Calculations on the (01-12) face of RhFeTi<sub>2</sub>Sb<sub>2</sub> (space group No. 160) (terminated by 2 Sb over FeRh and, on the other side, terminated by 2 Ti over FeRh) with r²SCAN yield a surface energy γ̄ (mean of top and bottom surfaces) of 1.66 J/m² and an azimuthally averaged mean surface stress (tensile > 0) of 0.6 N/m.